HSEsol predicts that NaO3PbRb (space group C2/c) has an enthalpy of formation of -1.25 eV per atom.
r²SCAN+rVV10 gives CsPtS2 (space group Cmcm) an enthalpy of formation of -0.76 eV per atom.